DFT results

compound & space group & case & method & remark & result \\
\hline
RbLi2(NH2)3 & Cmcm & free holes & HSE06+SOC & - & absolute Seebeck coefficient S(T = 300 K) at doping level N = 1e+18 cm⁻³ 650 uV/K; absolute Seebeck coefficient S(T = 300 K) at doping level N = 1e+19 cm⁻³ 452 uV/K; absolute Seebeck coefficient S(T = 300 K) at doping level N = 1e+20 cm⁻³ 257 uV/K; absolute Seebeck coefficient S(T = 300 K) at doping level N = 1e+21 cm⁻³ 83 uV/K \\
monoclinic BaSiO$_3$ & C2/c & n-type carriers & HSE06+SOC & - & absolute Seebeck coefficient S(T = 300 K) at doping level N = 1e+18 cm⁻³ -396 uV/K; absolute Seebeck coefficient S(T = 300 K) at doping level N = 1e+19 cm⁻³ -206 uV/K; absolute Seebeck coefficient S(T = 300 K) at doping level N = 1e+20 cm⁻³ -65 uV/K \\
orthorhombic BaGa$_2$O$_4$ & Cmc2$_1$ & mobile holes (h⁺) & r2SCAN+SOC & The holes are so heavy that they may hop rather than move in bands, which the calculation assumes & absolute Seebeck coefficient S(T = 300 K) at doping level N = 1e+18 cm⁻³ 807 uV/K; absolute Seebeck coefficient S(T = 300 K) at doping level N = 1e+19 cm⁻³ 609 uV/K; absolute Seebeck coefficient S(T = 300 K) at doping level N = 1e+20 cm⁻³ 410 uV/K; absolute Seebeck coefficient S(T = 300 K) at doping level N = 1e+21 cm⁻³ 208 uV/K \\
Na2MgSi5O12 & P2/c & holes & r2SCAN+SOC & The holes are so heavy that they may hop rather than move in bands, which the calculation assumes & absolute Seebeck coefficient S(T = 300 K) at doping level N = 1e+18 cm⁻³ 760 uV/K; absolute Seebeck coefficient S(T = 300 K) at doping level N = 1e+19 cm⁻³ 562 uV/K; absolute Seebeck coefficient S(T = 300 K) at doping level N = 1e+20 cm⁻³ 364 uV/K; absolute Seebeck coefficient S(T = 300 K) at doping level N = 1e+21 cm⁻³ 175 uV/K \\
pyrite-type SiAs2 & Pa-3 & holes & HSE06+SOC & - & absolute Seebeck coefficient S(T = 300 K) at doping level N = 1e+18 cm⁻³ 6 uV/K; absolute Seebeck coefficient S(T = 300 K) at doping level N = 1e+19 cm⁻³ 6 uV/K; absolute Seebeck coefficient S(T = 300 K) at doping level N = 1e+20 cm⁻³ 6 uV/K; absolute Seebeck coefficient S(T = 300 K) at doping level N = 1e+21 cm⁻³ 3 uV/K \\
CeMg2Si2-type BaPd$_2$As$_2$ & - & mobile holes (h⁺) & r2SCAN+SOC & The undoped crystal's own electrons and holes change the coefficient by 10 μV/K or more up to 10²¹ per cm³ at 300 K, up to 10²¹ at 600 K and up to 10²¹ at 900 K, and the second set's often at heavier doping and lower temperature too. Those values, of which some even have their sign reversed, hang on the overlap, and on giving electrons and holes the same relaxation time. r2SCAN can close a real gap & absolute Seebeck coefficient S(T = 300 K) at doping level N = 1e+18 cm⁻³ -8 uV/K; absolute Seebeck coefficient S(T = 300 K) at doping level N = 1e+19 cm⁻³ -8 uV/K; absolute Seebeck coefficient S(T = 300 K) at doping level N = 1e+20 cm⁻³ -8 uV/K; absolute Seebeck coefficient S(T = 300 K) at doping level N = 1e+21 cm⁻³ -9 uV/K \\
monoclinic Ba$_2$Ag$_2$HfSe$_5$ & C2/m & mobile holes (h⁺) & r2SCAN+SOC & The undoped crystal's own electrons and holes change the coefficient by 10 μV/K or more up to 10¹⁸ per cm³ at 600 K and up to 10¹⁹ at 900 K, and the second set's often at heavier doping and lower temperature too. Those values, of which some even have their sign reversed, hang on the gap, and on giving electrons and holes the same relaxation time. r2SCAN usually makes a gap too narrow. HSE06 gives these bands a gap of 0.85 eV & absolute Seebeck coefficient S(T = 300 K) at doping level N = 1e+18 cm⁻³ 396 uV/K; absolute Seebeck coefficient S(T = 300 K) at doping level N = 1e+19 cm⁻³ 208 uV/K; absolute Seebeck coefficient S(T = 300 K) at doping level N = 1e+20 cm⁻³ 72 uV/K; absolute Seebeck coefficient S(T = 300 K) at doping level N = 1e+21 cm⁻³ 34 uV/K \\
Zn(NH3)CO3 & Pna21 & electrons & HSE06+SOC & - & absolute Seebeck coefficient S(T = 300 K) at doping level N = 1e+18 cm⁻³ -433 uV/K; absolute Seebeck coefficient S(T = 300 K) at doping level N = 1e+19 cm⁻³ -240 uV/K; absolute Seebeck coefficient S(T = 300 K) at doping level N = 1e+20 cm⁻³ -83 uV/K \\
tetragonal Tl$_2$CdSnTe$_4$ & I$\bar{4}$2m & mobile holes (h⁺) & HSE06+SOC & - & absolute Seebeck coefficient S(T = 300 K) at doping level N = 1e+18 cm⁻³ 398 uV/K; absolute Seebeck coefficient S(T = 300 K) at doping level N = 1e+19 cm⁻³ 207 uV/K; absolute Seebeck coefficient S(T = 300 K) at doping level N = 1e+20 cm⁻³ 63 uV/K \\
orthorhombic ZnGaAlO$_4$ & Imma & mobile holes (h⁺) & r2SCAN+SOC & - & absolute Seebeck coefficient S(T = 300 K) at doping level N = 1e+18 cm⁻³ 776 uV/K; absolute Seebeck coefficient S(T = 300 K) at doping level N = 1e+19 cm⁻³ 578 uV/K; absolute Seebeck coefficient S(T = 300 K) at doping level N = 1e+20 cm⁻³ 381 uV/K; absolute Seebeck coefficient S(T = 300 K) at doping level N = 1e+21 cm⁻³ 196 uV/K \\
hexagonal YScO$_3$ & P6$_3$cm & n-type carriers & r2SCAN+SOC & - & absolute Seebeck coefficient S(T = 300 K) at doping level N = 1e+18 cm⁻³ -637 uV/K; absolute Seebeck coefficient S(T = 300 K) at doping level N = 1e+19 cm⁻³ -438 uV/K; absolute Seebeck coefficient S(T = 300 K) at doping level N = 1e+20 cm⁻³ -241 uV/K; absolute Seebeck coefficient S(T = 300 K) at doping level N = 1e+21 cm⁻³ -64 uV/K \\
Sr2ZnZrS5 & Cmc21 & electrons & r2SCAN+SOC & - & absolute Seebeck coefficient S(T = 300 K) at doping level N = 1e+18 cm⁻³ -514 uV/K; absolute Seebeck coefficient S(T = 300 K) at doping level N = 1e+19 cm⁻³ -318 uV/K; absolute Seebeck coefficient S(T = 300 K) at doping level N = 1e+20 cm⁻³ -134 uV/K; absolute Seebeck coefficient S(T = 300 K) at doping level N = 1e+21 cm⁻³ -22 uV/K \\
Li2BeSiO4 & C2221 & electrons & HSE06+SOC & - & absolute Seebeck coefficient S(T = 300 K) at doping level N = 1e+18 cm⁻³ -420 uV/K; absolute Seebeck coefficient S(T = 300 K) at doping level N = 1e+19 cm⁻³ -228 uV/K; absolute Seebeck coefficient S(T = 300 K) at doping level N = 1e+20 cm⁻³ -77 uV/K \\
Li8N2Te & I41md & electrons & HSE06+SOC & - & absolute Seebeck coefficient S(T = 300 K) at doping level N = 1e+18 cm⁻³ -591 uV/K; absolute Seebeck coefficient S(T = 300 K) at doping level N = 1e+19 cm⁻³ -393 uV/K; absolute Seebeck coefficient S(T = 300 K) at doping level N = 1e+20 cm⁻³ -202 uV/K; absolute Seebeck coefficient S(T = 300 K) at doping level N = 1e+21 cm⁻³ -57 uV/K \\
stannite CuZn$_2$GaSe$_4$ & - & n-type carriers & HSE06+SOC & - & absolute Seebeck coefficient S(T = 300 K) at doping level N = 1e+18 cm⁻³ -234 uV/K; absolute Seebeck coefficient S(T = 300 K) at doping level N = 1e+19 cm⁻³ -82 uV/K; absolute Seebeck coefficient S(T = 300 K) at doping level N = 1e+20 cm⁻³ -22 uV/K \\
monoclinic InNbO$_4$ & C2/m & mobile holes (h⁺) & r2SCAN+SOC & - & absolute Seebeck coefficient S(T = 300 K) at doping level N = 1e+18 cm⁻³ 698 uV/K; absolute Seebeck coefficient S(T = 300 K) at doping level N = 1e+19 cm⁻³ 500 uV/K; absolute Seebeck coefficient S(T = 300 K) at doping level N = 1e+20 cm⁻³ 302 uV/K; absolute Seebeck coefficient S(T = 300 K) at doping level N = 1e+21 cm⁻³ 112 uV/K \\